With DFT-PBEsol, we obtain for a F-on-O substitution (F$_\text{O}$) (site 1 of 2) in 6H-barium ruthenate in P6$_{3}$/mmc (1 out of 18) a density of states within about 0.4 eV of the Fermi level of 0.640 states/eV per atom.

With DFT-r2SCAN, we obtain for Hf$_{3}$NbO in Pm$\bar{3}$m a states at Fermi level with spin-orbit coupling of 0.48 per eV per atom and a cohesive energy with spin-orbit coupling of 6.54 eV/atom.

Calculations on Er5Mg24 in I-43m with DFT-r2SCAN yield a unscreened plasma energy of free electrons of 2.86 eV, a lowest plasmon of 11.34 eV, a plasmonic quality −ε1/ε2 at 633 nm of 1.1, a sunlight absorbed by an opaque piece of 25 %, a daylight through a 10 nm film of 26 % and a mean interband ε2 from 800 to 2500 nm of 57.

Calculations on the (010) face of AgAlGeS$_{4}$ in Pc with the study of adsorption in HSE06+D4 (starting from r2SCAN's structures) yield an adsorption energy of CO by HSE06+D4 of -0.65 eV.

With DFT-HSE06, we obtain for Ga$_{2}$Al$_{3}$As$_{5}$ in Cm a lattice constant a of 13.33 Å, a lattice constant b of 4.020 Å, a lattice constant c of 9.843 Å, a density of 4.306 g/cm³, a mean distance to the nearest neighbour of 2.460 Å and a β of the conventional cell of 119.5 °.

Calculations on Sc$_{4}$PtCu$_{2}$Ag in R$\bar{3}$m with DFT-r2SCAN yield an electrons per atom (filled shells, Ag 4d) of 9.7 and a band centre from the Fermi level (filled shells, Ag 4d) of -5.54 eV.

With DFT-r2SCAN, we obtain for potassium disilicate in Cc an elastic constant (C46) of 5.5 GPa.

Calculations on Fe$_{4}$Co$_{8}$Al$_{3}$Si in R$\bar{3}$m with DFT-r2SCAN yield a site moments (Si) of -0.04 μB.

Calculations on delafossite AgFeO2 in R-3m with r2SCAN+U yield a largest spin moment within a sphere of 4.01 μB.

Calculations on BaAg$_{2}$ZrF$_{8}$ in P2/m with DFT-r2SCAN yield an elastic constant (C46) of -3.5 GPa.

With r2SCAN+SOC, we obtain for Hf4TaN4 in I4/m a volume of 12.5 Å³/atom.

Calculations on holes in calcium orthovanadate in R$\bar{3}$m with r2SCAN with spin–orbit coupling yield a Seebeck coefficient at 300 K (doping 1e+18 per cm³) of 670 μV/K, a Seebeck coefficient at 300 K (doping 1e+19 per cm³) of 473 μV/K, a Seebeck coefficient at 300 K (doping 1e+20 per cm³) of 280 μV/K and a Seebeck coefficient at 300 K (doping 1e+21 per cm³) of 134 μV/K.

With DFT-r2SCAN, we obtain for KAcSnO4 in I4mm an electrons per atom (filled shells, K 3p) of 5.9, a band centre from the valence band top (filled shells, K 3p) of -11.40 eV, an electrons per atom (filled shells, Ac 6d) of 1.1, a band centre from the valence band top (filled shells, Ac 6d) of -1.71 eV, an electrons per atom (filled shells, Ac 5f) of 0.4 and a band centre from the valence band top (filled shells, Ac 5f) of -1.48 eV.

With r2SCAN with HSE06 band edges, we obtain for a Cl-on-O substitution (Cl$_\text{O}$) in MgCdO$_{2}$ in R3m (3a site at (0, 0, 0.37)) (remark: further charges may be stable) a transition level above valence band (+1/0) of 2.12 eV and a transition level below conduction band (+1/0) of 0.06 eV.

Calculations on orthorhombic N2PbS2 in P2_12_12_1, no. 19 with r2SCAN+rVV10 yield a volume of 19.6 Å³/atom.

When ScBr3 (FeCl3 type, R-3) is measured, the density is 3.93 g/cm³ (298 K). When ScBr3 (R-3) is measured, the cohesive energy is 3.68 eV per atom (heats of formation). With r2SCAN+rVV10, we obtain for scandium tribromide in C2/m an energy above hull of 0.0 meV/atom, a cohesive energy of 4.12 eV/atom and a density of 3.92 g/cm³.

Calculations on CeIrCoSi$_{2}$ in I$\bar{4}$m2 with DFT-r2SCAN yield a density of 9.307 g/cm³, a mean distance to the nearest neighbour of 2.502 Å, a lattice constant a of 3.993 Å, a lattice constant c of 10.02 Å and a mean distance from the Ce site to its 16 nearest neighbours of 3.146 Å.

With DFT-r2SCAN, we obtain for the (010) surface of ZnGaON in Pmc21 (ending in O over Ga) a filled surface states above valence top of 0.16 eV and a tensile surface stress averaged over directions of -1.6 N/m.

With r2SCAN+U+rVV10, we obtain for Mn(SO4)2 in C2/m a calculated least direct gap of 2.05 eV.

With DFT-r2SCAN, we obtain for Ca2Ru5Ga9 in I4/mmm a volume of 15.8 Å³/atom.

With r2SCAN+U and HSE06, we obtain for InCrVF$_{6}$ in P312 an electronic permittivity of 2.62, an ionic permittivity of 7.87, a refractive index of 1.62, a birefringence of 0.026, a reflectance below the gap of 0.056 and an electronic polarisability of 12.3 Å³ per formula unit.

Calculations on the Ba self-interstitial (Ba$_\text{i}$) in BaTe$_{4}$O$_{9}$ in C2/c with r2SCAN with HSE06 band edges (remark: further charges may be stable) yield a zero phonon line (hole capture at charge +1) of 2.54 eV, a relaxation energy (hole capture at charge +1) of 1.43 eV, a mean phonon energy (hole capture at charge +1) of 47 meV, a lower bound on the Huang Rhys factor (hole capture at charge +1) of 30.8, a classical barrier to nonradiative capture (hole capture at charge +1) of 0.22 eV and an emission peak if radiative (hole capture at charge +1) of 1.11 eV.

Calculations on the (01$\bar{1}$8) face of MgZr$_{3}$C$_{2}$N$_{2}$ in R$\bar{3}$m with DFT-r2SCAN yield a work function of 3.56 eV.

Calculations on Cu$_{3}$PSe$_{3}$S in Cm with DFT-r2SCAN yield a lattice thermal conductivity along a at 300 K by the Boltzmann equation in r2SCAN of 2.62 W/(m K), a lattice thermal conductivity along b at 300 K by the Boltzmann equation in r2SCAN of 2.87 W/(m K), a lattice thermal conductivity along c at 300 K by the Boltzmann equation in r2SCAN of 3.08 W/(m K), a free path beyond which half of the heat is carried at 300 K by the Boltzmann equation in r2SCAN of 109.3 nm, a mean lattice thermal conductivity with one isotope of each element at 300 K by the Boltzmann equation in r2SCAN of 2.88 W/(m K) and a share of the heat-carrying phonons' scattering that is by four-phonon collisions at 300 K by the Boltzmann equation in r2SCAN of 12.4 %.